Calculated properties

anatase TiO2, pair made of a N dopant on an O site and a N dopant on an O site by HSE06 (remark: a level of N_O–N_O may be missing) -> (4+/2+) transition level above the valence band 2.50 eV, (4+/2+) transition level below the conduction band 1.15 eV, (2+/2−) transition level above the valence band 2.97 eV, (2+/2−) transition level below the conduction band 0.67 eV